Calculated properties

r²SCAN gives RbK2O3N [I4cm] a unit cell volume (Z = 4) of 569.8 Å³.
SevenNet-0 (machine-learned potential) predicts that CuAgRu6 [C2/m] (remark: doubtful: it relaxed to a cell whose proportions differ from the given one's by over 8%) has a unit cell volume of 234.1 Å³ and a number of atoms in the cell of 16.
GGA-PBEsol gives MgAuZn2Ge [I4mm] a unit cell volume (10 atoms) of 174.4 Å³ and a volume per atom of 17.44 Å³.
MACE-MPA-0 (machine-learned potential) predicts that TiPdSi2 [Pmn21] has a unit cell volume of 123.3 Å³ and a number of atoms in the cell of 8.